* Mo (molybdenum) (Fm$\bar{3}$m): HSE03 calculated band gap 0.00 eV; vs experiment: Mo (Im-3m): band gap = 0 eV (a metal, no gap)
* Tl6Te3S (C2/m): r2SCAN+rVV10 calculated band gap 0.00 eV
* SnGe$_{4}$Si (Imm2), at 3 GPa: GW (G₀W₀@r2SCAN) calculated band gap 0.77 eV
* SrCu3Si2 (P6/mmm), on the lattice of SrPt3Si2: DFT (PBEsol) calculated band gap 0.00 eV
* BaIrRhO$_{6}$ (P312), -0.5% uniaxial strain along [0001]: DFT (PBEsol) calculated band gap 0.00 eV
* ordered In$_{0.25}$Al$_{0.75}$P (Amm2): HSE06 hybrid DFT calculated band gap 2.11 eV
* (110) ScZrRuCo surface (P4mm), 4.5 Å film: PBEsol+DMFT calculated band gap 0.00 eV
* CH$_{2}$ClI (Pna2$_{1}$): HSE06 hybrid DFT calculated band gap 4.70 eV